First-principles data

formula & space group & system & method & remark & result & experiment \\
\hline
Ca3GeO & Pnma & holes & HSE06 with spin–orbit coupling & - & largest ratio of power factor to scattering time at 600 K with a thermopower of at least 100 μV/K in magnitude 21 ×10¹⁰ W/(m K² s) & - \\
Ba2CaGa3Sn4 & No. 115 & - & r²SCAN & - & ρλ product along the least favorable axis 23.3 ×10⁻¹⁶ Ω m² & - \\
wurtzite ZnO & P63mc & Al on Zn's site next to Cu on Zn's site & PBE0 & - & association energy (isolated defects minus complex) for (Al_Zn–Cu_Zn)[+1] formed from Al_Zn[+1] + Cu_Zn[0] 0.10 eV & - \\
Al2CS & No. 115 & free carriers (electrons) & r2SCAN with spin–orbit coupling & The undoped crystal's own electrons and holes change the coefficient by 10 μV/K or more up to 10¹⁸ per cm³ at 900 K, and the second set's often at heavier doping and lower temperature too. Those values hang on the gap, and on giving electrons and holes the same relaxation time. r2SCAN usually makes a gap too narrow. HSE06 gives these bands a gap of 1.18 eV & peak thermoelectric power factor per relaxation time at 300 K 2.2 ×10¹⁰ W/(m K² s); peak thermoelectric power factor per relaxation time at 600 K 6.0 ×10¹⁰ W/(m K² s); peak thermoelectric power factor per relaxation time at 900 K 11 ×10¹⁰ W/(m K² s) & - \\
NbMoCr3C2 & Cm & -2% uniaxial strain along [001] & r²SCAN & - & largest Cr–ligand distance in the first coordination shell 2.368 angstrom; average lateral strain 0.731 % & - \\
AgK2LiSe2 & No. 72 & - & r2SCAN+rVV10 & - & energy above the hull (EAH) 5 meV atom⁻¹; E_coh per atom 3.11 eV/atom; mass density 3.93 g/cc & - \\
Pd3CrO6 & Cmmm & - & r²SCAN & - & ρλ product along the least favorable axis 701 ×10⁻¹⁶ Ω m² & - \\
Li6Nb2O7 & No. 2 & (1-20) face & r²SCAN & - & specific surface energy 0.9 J/m² & - \\
AgPdTe4 & No. 10 & - & r2SCAN+rVV10 & - & B_0 58 GPa & - \\
AgHgPS4 & No. 7 & - & r²SCAN & - & refractive index for light polarized along the b axis 2.520; refractive index n for polarisation along θ = 14° from z, φ = 0° from x 2.585; refractive index n for polarisation along θ = 76° from z, φ = 180° from x 2.602 & - \\
Cu2La2O2SSe & No. 99 & free holes & r2SCAN with spin–orbit coupling & - & Seebeck coefficient at 300 K and a carrier concentration of 1e+18 cm⁻³ 566 uV/K; Seebeck coefficient at 300 K and a carrier concentration of 1e+19 cm⁻³ 371 uV/K; Seebeck coefficient at 300 K and a carrier concentration of 1e+20 cm⁻³ 198 uV/K; Seebeck coefficient at 300 K and a carrier concentration of 1e+21 cm⁻³ 65 uV/K & - \\
Rb2LiNbS4 & P-1 & - & r2SCAN+rVV10 & - & mass density 2.98 g/cc; formation energy ΔE_cp relative to the most competing phases -5 meV atom⁻¹; E_coh per atom 4.23 eV/atom & - \\
Cu3SiSr & No. 129 & - & r²SCAN & - & formation enthalpy -0.2 eV/atom & - \\
As3BaCu4 & No. 123 & - & r²SCAN & - & ħω_p 4.35 eV; v_F,rms 5.86 ×10⁵ m/s; λ × ρ_0 15.6 ×10⁻¹⁶ Ω m²; ħω_p,min 3.25 eV; largest intraband plasma frequency 4.81 eV; resistivity scaling figure of merit ρλ for the best axis 13.0 ×10⁻¹⁶ Ω m² & - \\
PPtSc & No. 62 & free holes & r2SCAN with spin–orbit coupling & The undoped crystal's own electrons and holes change the coefficient by 10 μV/K or more up to 10²⁰ per cm³ at 300 K, up to 10²¹ at 600 K and up to 10²¹ at 900 K, and the second set's often at heavier doping and lower temperature too. Those values, of which some even have their sign reversed, hang on the overlap, and on giving electrons and holes the same relaxation time. r2SCAN can close a real gap. HSE06 gives these bands no gap & Seebeck coefficient at 300 K and a carrier concentration of 1e+18 cm⁻³ -4 uV/K; Seebeck coefficient at 300 K and a carrier concentration of 1e+19 cm⁻³ -4 uV/K; Seebeck coefficient at 300 K and a carrier concentration of 1e+20 cm⁻³ 4 uV/K; Seebeck coefficient at 300 K and a carrier concentration of 1e+21 cm⁻³ 29 uV/K & - \\
As2CrKOSe6 & No. 5 & - & r2SCAN+rVV10 & - & distance between the nearest arsenic and oxygen atoms 1.81 angstrom; distance between the nearest arsenic and selenium atoms 2.29 angstrom; distance between the nearest chromium and selenium atoms 2.52 angstrom; distance between the nearest potassium and selenium atoms 3.40 angstrom & - \\
hexagonal Ta2GaC(0001) grown on trigonal Li2CeP2(0001) & - & - & r2SCAN+rVV10 & - & minimum interfacial distance 2.49 angstrom; interface dipole 2.23 eV & - \\
MnNi5RhTa & No. 47 & - & BEEF-vdW & - & V/N 13 Å^3/atom & - \\
C40 NbSi2 & P6422 & - & r²SCAN & - & avg. Im ε_inter for λ from 800 to 2500 nm 15 & - \\
FeB-type zirconium monosilicide & - & calculated at 300 K & r²SCAN & metallic, and in good metals electrons carry most of the heat; the lattice part leaves out scattering by electrons, so may be too high & electronic thermal conductivity from the Wiedemann–Franz law at 300 K 37 W/(m K); lattice thermal conductivity κ_L 29 W/(m K); isotope-pure lattice thermal conductivity (LTC) 32 W/(m K); lattice thermal conductivity including grain-boundary scattering (100 nm grains) 14 W/(m K); lattice contribution to the thermal diffusivity 14 mm²/s; volumetric heat capacity at constant volume 2.06 MJ/(m³ K); heat-capacity-weighted anharmonic phonon linewidth as a percentage of frequency 0.34 & ZrSi (phase not stated): thermal conductivity 15.6 W/(m K) (293 K) \\
HfLi2Na2O4 & No. 12 & - & MACE-MPA-0 (machine-learned potential) & - & lowest zone-center optical phonon frequency (negative if imaginary) 122.2 cm-1 & - \\
chalcopyrite CuGaS2 & I-42d & +1.5% uniaxial strain along [100], other dimensions held & HSE & - & average distance from each atom to its closest neighbor 2.309 angstrom; d_min(Cu–first shell) 2.339 angstrom; largest Cu–ligand distance in the first coordination shell 2.340 angstrom & - \\
indium(II) chloride (InCl2) & No. 52 & - & r2SCAN+rVV10 & - & electron effective mass 1.10 m_0 & - \\
AgCu2F8Ru & No. 2 & - & r²SCAN & may be too low, without LO-TO splitting & largest phonon frequency in the Brillouin zone 527 cm-1 & - \\